formula	symmetry	case	theory	remark	result
SnTe3O8	Ia-3	Fe on Sn's site	HSE06	further charges may be stable	(+/-) thermodynamic transition level above the valence band edge 0.63 eV; (+/-) thermodynamic transition level below the conduction band edge 4.02 eV; (-/2-) thermodynamic transition level above the valence band edge 3.57 eV; (-/2-) thermodynamic transition level below the conduction band edge 1.09 eV
B-Nb2O5	C2/c	C on O's site, site 8f at 0.11 0.45 0.97	DD-RSH-CAM	further charges may be stable	(4+/+) thermodynamic transition level above the valence band edge 3.84 eV; (4+/+) thermodynamic transition level below the conduction band edge 1.07 eV; (+/2-) thermodynamic transition level above the valence band edge 3.95 eV; (+/2-) thermodynamic transition level below the conduction band edge 0.95 eV
2H-SnS2	P-3m1	O on S's site	HSE06	-	(2+/0) thermodynamic transition level above the valence band edge 0.14 eV; (2+/0) thermodynamic transition level below the conduction band edge 2.18 eV
calcium magnesium nitride	P-3m1	Al_Mg center	DD-RSH-CAM	-	(+/0) thermodynamic transition level above the valence band edge 3.66 eV; (+/0) thermodynamic transition level below the conduction band edge 0.01 eV
chalcopyrite SnMgAs2	-	O_As center	r2SCAN+rVV10 with HSE06 band edges	-	(+/0) thermodynamic transition level above the valence band edge 0.26 eV; (+/0) thermodynamic transition level below the conduction band edge 1.04 eV; (0/-) thermodynamic transition level above the valence band edge 0.78 eV; (0/-) thermodynamic transition level below the conduction band edge 0.52 eV
NaY(PO4)F	C2/m	interstitial H	HSE06	-	(+/-) thermodynamic transition level above the valence band edge 4.83 eV; (+/-) thermodynamic transition level below the conduction band edge 2.68 eV
Mg4Nb2O9	P-3c1	interstitial H	HSE06	-	(+/-) thermodynamic transition level above the valence band edge 3.90 eV; (+/-) thermodynamic transition level below the conduction band edge 1.37 eV
InBiBa2S5	Cmc21	V_In center	HSE06	further charges may be stable	(3+/+) thermodynamic transition level above the valence band edge 0.54 eV; (3+/+) thermodynamic transition level below the conduction band edge 1.73 eV; (+/-) thermodynamic transition level above the valence band edge 1.04 eV; (+/-) thermodynamic transition level below the conduction band edge 1.23 eV; (-/3-) thermodynamic transition level above the valence band edge 1.39 eV; (-/3-) thermodynamic transition level below the conduction band edge 0.88 eV
TiGeO4	P21/c	Cl on O's site, site 4e at 0.35 0.7 0.66	HSE06	further charges may be stable	(+/0) thermodynamic transition level above the valence band edge 3.06 eV; (+/0) thermodynamic transition level below the conduction band edge 0.16 eV
gallium nitride	-	H_i-Mn_Ga complex	r2SCAN	at or just beyond a band edge in HSE06	(0/-) thermodynamic transition level above the valence band edge 2.35 eV
Cd2ZnO3	Imm2	In on Cd's site	HSE06	further charges may be stable	(+/0) thermodynamic transition level above the valence band edge 1.25 eV; (+/0) thermodynamic transition level below the conduction band edge 0.01 eV
orthorhombic zirconium tungsten phosphate	-	W_i center	HSE06	further charges may be stable	(3+/2+) thermodynamic transition level above the valence band edge 3.32 eV; (3+/2+) thermodynamic transition level below the conduction band edge 1.96 eV; (2+/+) thermodynamic transition level above the valence band edge 3.94 eV; (2+/+) thermodynamic transition level below the conduction band edge 1.34 eV; (+/0) thermodynamic transition level above the valence band edge 5.09 eV; (+/0) thermodynamic transition level below the conduction band edge 0.19 eV
CsAgHfTe3	P21/m	Ag vacancy	r2SCAN+rVV10 with HSE06 band edges	-	(0/-) thermodynamic transition level above the valence band edge 0.03 eV; (0/-) thermodynamic transition level below the conduction band edge 0.74 eV
Mg2SeO3F2	Pnma	F_i center	HSE06	-	(+/-) thermodynamic transition level above the valence band edge 1.92 eV; (+/-) thermodynamic transition level below the conduction band edge 4.89 eV
PdGeSeS2	C2/m	Gd_Pd center	HSE06	4f levels left out	(+/0) thermodynamic transition level above the valence band edge 1.61 eV; (+/0) thermodynamic transition level below the conduction band edge 0.43 eV
Fr3LuP2O8	P-3m1	Zr_Lu center	HSE06	-	(+/0) thermodynamic transition level above the valence band edge 4.85 eV; (+/0) thermodynamic transition level below the conduction band edge 1.23 eV
La2SrS2F4	I4/mmm	S_F center	HSE06	-	(+/-) thermodynamic transition level above the valence band edge 1.20 eV; (+/-) thermodynamic transition level below the conduction band edge 1.55 eV
CuPt-ordered Ga2AsP	R3m	O_As center	r2SCAN with HSE06 band edges	further charges may be stable	(+/-) thermodynamic transition level above the valence band edge 1.01 eV; (+/-) thermodynamic transition level below the conduction band edge 0.84 eV
a-Al42.86N14.29O42.86 (at.%)	-	Cl_i center, site-averaged	HSE06	this method failed its lab check in oxides; a learned potential made the glass	(+/0) thermodynamic transition level above the valence band edge 1.58 eV; (+/0) thermodynamic transition level below the conduction band edge 2.99 eV; (0/-) thermodynamic transition level above the valence band edge 1.25 eV; (0/-) thermodynamic transition level below the conduction band edge 3.32 eV
SrBe3O4	P-62c	C on O's site, site 2d at 2/3 1/3 0.25	HSE06	further charges may be stable	(+/0) thermodynamic transition level above the valence band edge 2.20 eV; (+/0) thermodynamic transition level below the conduction band edge 3.53 eV; (0/-) thermodynamic transition level above the valence band edge 3.95 eV; (0/-) thermodynamic transition level below the conduction band edge 1.77 eV; (-/2-) thermodynamic transition level above the valence band edge 4.96 eV; (-/2-) thermodynamic transition level below the conduction band edge 0.77 eV
clinopyroxene MgGeO3	C2/c	Ge on Mg's site, site 4e at 0 0.09 0.25	HSE06	further charges may be stable	(2+/0) thermodynamic transition level above the valence band edge 3.37 eV; (2+/0) thermodynamic transition level below the conduction band edge 1.22 eV
AlYBa2Se5	P-1	H_i center	r2SCAN+rVV10 with HSE06 band edges	-	(+/-) thermodynamic transition level above the valence band edge 1.70 eV; (+/-) thermodynamic transition level below the conduction band edge 0.83 eV
Ag2PSe3	P212121	Ag vacancy, site 4a at 0.23 0.29 0.37	r2SCAN with HSE06 band edges	From another starting structure this defect rearranged the whole cell, so a lower form exists, its energies are upper limits, and its levels may be wrong	(0/-) thermodynamic transition level above the valence band edge 0.11 eV; (0/-) thermodynamic transition level below the conduction band edge 1.76 eV
Zn2TeSe	P-4m2	F on Te's site	HSE06	-	(+/-) thermodynamic transition level above the valence band edge 1.39 eV; (+/-) thermodynamic transition level below the conduction band edge 0.60 eV